{"compound": "ThCr2Si2-type Pd₂SrSb₂", "space_group": "I4/mmm, no. 139", "method": "r²SCAN+rVV10", "net moment [μB/formula unit]": 0.00}
{"compound": "ZnNdSbO", "space_group": "P4/nmm, no. 129", "method": "HSE06+D3", "remark": "4f moments left out", "net moment [μB/formula unit]": 0.00}